formula  symmetry  case  functional  remark  result
Y3VCo8  R3m, no. 160  -  r²SCAN  -  plasma frequency 2.17 eV; rms Fermi velocity 1.78 ×10⁵ m/s; resistivity times mean free path 21.6 ×10⁻¹⁶ Ω m²; lowest plasma frequency 2.10 eV; highest plasma frequency 2.20 eV; resistivity times mean free path along best axis 21.3 ×10⁻¹⁶ Ω m²
palmierite-type Ba3Nb2O8  -  -2.4% biaxial strain in the (0001) plane  WC  -  theoretical smallest direct gap 4.691 eV
La2OS2  P21/c, no. 14  -  r²SCAN + SOC  -  valence spin splitting 0.00 meV; valence spin splitting coefficient α 0.00 eV Å; conduction spin splitting 0.00 meV; conduction spin splitting coefficient α 0.00 eV Å
TaNi2Si2  Fmmm  -  r²SCAN  -  density of states within about 0.4 eV of the Fermi level 0.484 states/eV per atom
Tl3NbS4  I-43m, no. 217  -  r²SCAN+rVV10  -  elastic constant (C11) 58.1 GPa; elastic constant (C12) 12.6 GPa; elastic constant (C44) 2.1 GPa
Ni5LiP  P4/mmm  +4.5% uniaxial strain along [110]  r²SCAN+rVV10  -  volume 11.1 Å³/atom
GaAlO3  Pna21, no. 33  point defect Cl_{O}, site 4a at 0.03 0.34 0.06, in the growth that favours it most  r²SCAN with HSE06 band edges  further charges may be stable  formation energy with Fermi level at valence band top (charge +1) -0.93 eV; formation energy with Fermi level at valence band top (charge -1) 9.87 eV
TiVB2  Amm2, no. 38  -  r²SCAN  -  interband ε2 (3 eV) 18; interband ε2 (5 eV) 12
HfNb2N  P4/nmm, no. 129  -  PBEsol  -  elastic constant C33 327.8 GPa; elastic constant C44 51.16 GPa; Poisson's ratio (Hill average) 0.360; longitudinal speed of sound in a polycrystal 5.277 km/s; transverse speed of sound in a polycrystal 2.467 km/s; elastic Debye temperature 337.2 K
Pnma LaScO3(100)/Fd-3m Si(110) interface  -  -  r²SCAN+rVV10  -  work of separation 1.84 J/m²; shortest distance across 1.73 Å; interface dipole -1.87 eV
ScNbMo14  Cmmm, no. 65  -  r²SCAN  -  unscreened plasma energy of free electrons 6.10 eV; least unscreened plasma energy over polarisations 5.89 eV; lowest plasmon 11.12 eV; plasmonic quality −ε1/ε2 at 633 nm 0.15; sunlight absorbed by an opaque piece 33 %; daylight through a 10 nm film 15 %
ScNb2O6  P21/c, no. 14  point defect V_{O}^{0}, site 4e at 0.44 0.2 0.64, O-rich  r²SCAN  -  unrelaxed formation energy 6.57 eV
Cu2GaAlTe4  I-4  -  HSE06+D3  -  formation energy -0.38 eV/atom
I4/mmm MoSi2(001)/Pnma NiSi(001) interface  -  -  r²SCAN+rVV10  -  work of separation 3.08 J/m²; shortest distance across 2.27 Å; contact potential 0.02 eV
WRh2Co  Ama2, no. 40  -  PBEsol  -  volume 13.1 Å³/atom
Y4Ru2Pt  R-3m  -  r²SCAN  -  reflectance (450 nm) 44 %; reflectance (550 nm) 54 %; reflectance (633 nm) 61 %; reflectance (650 nm) 62 %